DFT results

SrSc2O4 (Fd-3m)
functional: r²SCAN
remark: without LO-TO splitting
top optical phonon: 639 cm-1

Na3MgAs (P4/nmm, #129)
functional: r²SCAN
density: 1.92 g/cm³
energy above competing phases: 40 meV/atom
cohesive energy: 2.00 eV/atom
states at Fermi level: 0.22 per eV per atom

Zr2TaCu6 (P6/mmm)
functional: r²SCAN
absorption of a small sphere in water (400 to 700 nm): 12 μm²/μm³
absorption of a small sphere in water (700 to 1350 nm): 4.1 μm²/μm³

KPbTiCl6 (Cc, #9)
functional: r2SCAN+U+rVV10
other spins edge below the valence band top: 1.48 eV
other spins edge above the conduction band bottom: 0.53 eV

Pd2Ag (C2/m)
functional: r²SCAN
colour CIELAB (L*): 81
colour CIELAB (a*): 0.00
colour CIELAB (b*): 4
colour CIELAB (C*): 4

CdTiO3 (Pnma, #62), gap: HSE06, wavelength: 589, thickness: 500
functional: r²SCAN
calculated Kane energy of the transition across the least direct gap: 0.00 eV

AcGa3(BO3)4 (R32, #155)
functional: r²SCAN
field gradient Vzz (Ga): 1.43 ×10²¹ V/m²
field gradient's asymmetry (Ga): 0.30
quadrupole coupling size (Ga): 5.92 MHz
highest NQR line (Ga): 3.00 MHz
field gradient Vzz (Ac): -19.5 ×10²¹ V/m²
field gradient's asymmetry (Ac): 0.00

Pm-3m LaZn(100) on Pnma SrGd2O4(001)
functional: r2SCAN+rVV10
remark: this method failed a lab check: work of separation
work of separation: 1.21 J/m²

PtSnSe4 (C2/m, #12)
functional: r2SCAN+rVV10
remark: without LO-TO splitting
top optical phonon: 234 cm-1

Cs5GeAs3 (Pnma, #62)
functional: r2SCAN+rVV10
energy of formation: -0.60 eV/atom

ordered MgSe0.75S0.25 (Pm-3m, #221)
functional: r2SCAN + SOC
valence split off energy: 0.34 eV
valence spin splitting: 0.00 meV
valence spin splitting coefficient α: 0.00 eV Å
conduction spin splitting: 0.00 meV
conduction spin splitting coefficient α: 0.00 eV Å

CoCuSb2 (P-3m1, #164)
functional: r²SCAN
sizes of spin moments (with spin-orbit coupling, Co): 0.24 μB
net spin moment (with spin-orbit coupling): 0.25 μB per formula unit